compound	space group	system	theory	remark	cleavage energy [J/m^2]
TiS₂I₂	P1̄	nanosheet, 1 ML	vdW-DF-C09	-	0.32
In₃Ga₃SeTe₅	Cm	nanosheet, 1 ML	r2SCAN+D4	-	0.21
ZrS₂	R3̄m	nanosheet, 2L	r2SCAN+D3(BJ)-ATM	-	0.25
ZrS2I2	P-1	sheet, 3 layers	r2SCAN+D3(BJ)	-	0.22
W2S3Te	P2/m	sheet, 2 layers	rev-vdW-DF2	-	0.46
ZrSe2Cl2	C2/m	sheet, 2 layers	r2SCAN+D3(BJ)	-	0.27
4H-AgI	P6₃mc	nanosheet, 4L	rVV10	-	0.31
SbSeCl	P2₁/m	nanosheet, 2L	rVV10	-	0.32
In3GaSe3S	Pmc21	sheet, 2 layers	r2SCAN+D4	-	0.22
Sb₂SeTe₂	P2/m	nanosheet, 3L	HSE06+D3	-	0.26
AlB₃N₂P₂	Cm	nanosheet, 2L	HSE06+D3	-	0.29
TiMo₂S₆	Cm	nanosheet, 2L	rVV10	-	0.49
YAsS4	P-1	sheet, 1 layer	HSE06+D3	-	0.18
Te₂Se	P6₃mc	nanosheet, 4L	r2SCAN+D4	-	0.34
CdI2-type VBr₂	-	nanosheet, 2L	r2SCAN+D3(BJ)	not the ground state	0.25
Hf₂VTe₆	C2/m	nanosheet, 2L	rVV10	-	0.41
Zr₂SSe₃	Pmn2₁	nanosheet, 1 ML	HSE06+D3	-	0.23
Zr₂Se₃Te	Cm	nanosheet, 2L	r2SCAN+D3(BJ)	-	0.35
AuSb₂S₂	P2₁/m	nanosheet, 2L	r2SCAN+rVV10	-	0.78
CoTeI	C2/m	nanosheet, 1 ML	DFT-LDA	-	0.21
SbSe2	R-3m	sheet, 4 layers	r2SCAN+D3(BJ)	-	0.37
Al₂B₄N₅P	R3	nanosheet, 1 ML	r2SCAN+D3(BJ)	-	0.48
OsO₂Cl₂	I4/mmm	nanosheet, 1 ML	r2SCAN+D3(BJ)	doubtful	0.25
IrPt₂S₆	C2/m	nanosheet, 2L	r2SCAN+D3(BJ)	-	0.48